{"formula": "V2Ni3Si", "sg": "R-3m", "xc": "r2SCAN", "remark": "metallic, and in good metals electrons carry most of the heat", "bulk over shear modulus": 1.55, "longitudinal sound speed [km/s]": 7.16, "transverse sound speed [km/s]": 4.22, "mean sound speed [km/s]": 4.67, "Debye temperature [K]": 612, "minimum lattice thermal conductivity [W/(m K)]": 1.7}
{"formula": "Ta5Ni4P4", "sg": "I4/m", "xc": "r2SCAN", "remark": "metallic, and in good metals electrons carry most of the heat", "bulk over shear modulus": 1.96, "longitudinal sound speed [km/s]": 5.76, "transverse sound speed [km/s]": 3.17, "mean sound speed [km/s]": 3.54, "Debye temperature [K]": 446, "minimum lattice thermal conductivity [W/(m K)]": 1.2}
{"formula": "α-Dy2S3", "xc": "r2SCAN", "bulk over shear modulus": 2.10, "longitudinal sound speed [km/s]": 4.68, "transverse sound speed [km/s]": 2.53, "mean sound speed [km/s]": 2.82, "Debye temperature [K]": 302, "minimum lattice thermal conductivity [W/(m K)]": 0.70, "measured": "Debye temperature = 370 K (α)"}
{"formula": "WSb3(PO4)6", "sg": "R3", "xc": "r²SCAN+U", "bulk over shear modulus": 2.13, "longitudinal sound speed [km/s]": 4.92, "transverse sound speed [km/s]": 2.64, "mean sound speed [km/s]": 2.95, "Debye temperature [K]": 363, "minimum lattice thermal conductivity [W/(m K)]": 0.97}
{"formula": "BaZrSb2", "sg": "R-3m", "xc": "r²SCAN+rVV10", "remark": "metallic, and in good metals electrons carry most of the heat", "bulk over shear modulus": 1.86, "longitudinal sound speed [km/s]": 3.92, "transverse sound speed [km/s]": 2.20, "mean sound speed [km/s]": 2.44, "Debye temperature [K]": 229, "minimum lattice thermal conductivity [W/(m K)]": 0.46}
{"formula": "Y4GaSbTe2", "sg": "P2/m", "xc": "r²SCAN+rVV10", "remark": "metallic, and in good metals electrons carry most of the heat", "bulk over shear modulus": 1.73, "longitudinal sound speed [km/s]": 4.33, "transverse sound speed [km/s]": 2.47, "mean sound speed [km/s]": 2.75, "Debye temperature [K]": 268, "minimum lattice thermal conductivity [W/(m K)]": 0.55}
{"formula": "C12H17ClN2OS", "sg": "P-1", "xc": "r²SCAN+rVV10", "bulk over shear modulus": 2.69, "longitudinal sound speed [km/s]": 3.55, "transverse sound speed [km/s]": 1.77, "mean sound speed [km/s]": 1.98, "Debye temperature [K]": 282, "minimum lattice thermal conductivity [W/(m K)]": 0.90}
{"formula": "Ti5GeSb2", "sg": "I4/mcm", "xc": "r2SCAN", "remark": "metallic, and in good metals electrons carry most of the heat", "bulk over shear modulus": 1.84, "longitudinal sound speed [km/s]": 5.83, "transverse sound speed [km/s]": 3.27, "mean sound speed [km/s]": 3.64, "Debye temperature [K]": 418, "minimum lattice thermal conductivity [W/(m K)]": 1.0}
{"formula": "MgV2Pd9", "sg": "P4/mmm", "xc": "r2SCAN", "remark": "metallic, and in good metals electrons carry most of the heat", "bulk over shear modulus": 2.53, "longitudinal sound speed [km/s]": 5.02, "transverse sound speed [km/s]": 2.55, "mean sound speed [km/s]": 2.86, "Debye temperature [K]": 347, "minimum lattice thermal conductivity [W/(m K)]": 0.94}
{"formula": "NbFeGa", "sg": "Imma", "xc": "r2SCAN", "remark": "metallic, and in good metals electrons carry most of the heat", "bulk over shear modulus": 1.54, "longitudinal sound speed [km/s]": 6.01, "transverse sound speed [km/s]": 3.54, "mean sound speed [km/s]": 3.93, "Debye temperature [K]": 480, "minimum lattice thermal conductivity [W/(m K)]": 1.2}
{"formula": "Cs2ZrTe3", "sg": "Cmcm", "xc": "r²SCAN+rVV10", "bulk over shear modulus": 3.19, "longitudinal sound speed [km/s]": 2.30, "transverse sound speed [km/s]": 1.08, "mean sound speed [km/s]": 1.22, "Debye temperature [K]": 102, "minimum lattice thermal conductivity [W/(m K)]": 0.20}
{"formula": "Sr2Pd4SnSi3", "sg": "P-4m2", "xc": "r2SCAN", "remark": "metallic, and in good metals electrons carry most of the heat", "bulk over shear modulus": 2.64, "longitudinal sound speed [km/s]": 4.68, "transverse sound speed [km/s]": 2.35, "mean sound speed [km/s]": 2.63, "Debye temperature [K]": 291, "minimum lattice thermal conductivity [W/(m K)]": 0.72}
{"formula": "K2SO4", "sg": "Pnma", "xc": "r2SCAN", "bulk over shear modulus": 1.86, "longitudinal sound speed [km/s]": 4.69, "transverse sound speed [km/s]": 2.63, "mean sound speed [km/s]": 2.92, "Debye temperature [K]": 350, "minimum lattice thermal conductivity [W/(m K)]": 0.90}
{"formula": "guyanaite (CrO(OH))", "sg": "Pmn2_1", "xc": "r²SCAN+U", "bulk over shear modulus": 1.58, "longitudinal sound speed [km/s]": 8.63, "transverse sound speed [km/s]": 5.06, "mean sound speed [km/s]": 5.61, "Debye temperature [K]": 841, "minimum lattice thermal conductivity [W/(m K)]": 2.6}
{"formula": "Ca2Ni16Zn", "sg": "R3m", "xc": "r2SCAN", "remark": "metallic, and in good metals electrons carry most of the heat", "bulk over shear modulus": 1.91, "longitudinal sound speed [km/s]": 5.81, "transverse sound speed [km/s]": 3.23, "mean sound speed [km/s]": 3.59, "Debye temperature [K]": 461, "minimum lattice thermal conductivity [W/(m K)]": 1.3}
{"formula": "C5H6N2OS", "sg": "P21/c", "xc": "r²SCAN+rVV10", "bulk over shear modulus": 2.42, "longitudinal sound speed [km/s]": 4.08, "transverse sound speed [km/s]": 2.11, "mean sound speed [km/s]": 2.36, "Debye temperature [K]": 327, "minimum lattice thermal conductivity [W/(m K)]": 1.0}
{"formula": "Sc2PtZn", "sg": "P4/mmm", "xc": "r2SCAN", "remark": "metallic, and in good metals electrons carry most of the heat", "bulk over shear modulus": 2.26, "longitudinal sound speed [km/s]": 4.76, "transverse sound speed [km/s]": 2.51, "mean sound speed [km/s]": 2.81, "Debye temperature [K]": 320, "minimum lattice thermal conductivity [W/(m K)]": 0.80}
{"formula": "Sm3RuO7", "sg": "Amm2", "xc": "r2SCAN", "bulk over shear modulus": 1.82, "longitudinal sound speed [km/s]": 5.43, "transverse sound speed [km/s]": 3.05, "mean sound speed [km/s]": 3.40, "Debye temperature [K]": 425, "minimum lattice thermal conductivity [W/(m K)]": 1.1}
{"formula": "Nd12Re5C15", "sg": "P-62m", "xc": "r2SCAN", "remark": "metallic, and in good metals electrons carry most of the heat", "bulk over shear modulus": 1.87, "longitudinal sound speed [km/s]": 4.97, "transverse sound speed [km/s]": 2.77, "mean sound speed [km/s]": 3.09, "Debye temperature [K]": 354, "minimum lattice thermal conductivity [W/(m K)]": 0.87}
{"formula": "BaSc3(BO3)4", "sg": "R32", "xc": "r2SCAN", "bulk over shear modulus": 2.71, "longitudinal sound speed [km/s]": 7.41, "transverse sound speed [km/s]": 3.69, "mean sound speed [km/s]": 4.14, "Debye temperature [K]": 544, "minimum lattice thermal conductivity [W/(m K)]": 1.6}
{"formula": "La3Mg3Au2In", "sg": "P-62m", "xc": "r2SCAN", "remark": "metallic, and in good metals electrons carry most of the heat", "bulk over shear modulus": 2.72, "longitudinal sound speed [km/s]": 3.41, "transverse sound speed [km/s]": 1.70, "mean sound speed [km/s]": 1.90, "Debye temperature [K]": 191, "minimum lattice thermal conductivity [W/(m K)]": 0.43}
{"formula": "AgGeBO4", "sg": "I-4", "xc": "r2SCAN", "bulk over shear modulus": 3.06, "longitudinal sound speed [km/s]": 5.96, "transverse sound speed [km/s]": 2.85, "mean sound speed [km/s]": 3.20, "Debye temperature [K]": 417, "minimum lattice thermal conductivity [W/(m K)]": 1.2}
{"formula": "TiNb5Mn6", "sg": "Immm", "xc": "r2SCAN", "remark": "metallic, and in good metals electrons carry most of the heat", "bulk over shear modulus": 2.16, "longitudinal sound speed [km/s]": 6.63, "transverse sound speed [km/s]": 3.55, "mean sound speed [km/s]": 3.96, "Debye temperature [K]": 489, "minimum lattice thermal conductivity [W/(m K)]": 1.3}
{"formula": "Zn2MnPN4", "sg": "I-42m", "xc": "r2SCAN", "bulk over shear modulus": 2.01, "longitudinal sound speed [km/s]": 7.69, "transverse sound speed [km/s]": 4.21, "mean sound speed [km/s]": 4.69, "Debye temperature [K]": 634, "minimum lattice thermal conductivity [W/(m K)]": 1.8}